Simulation summary

When Nb3Si [I-4, no. 82] is calculated with HSE06, the unit cell volume (32 atoms) is 539.6 Å³ and the volume per atom is 16.86 Å³.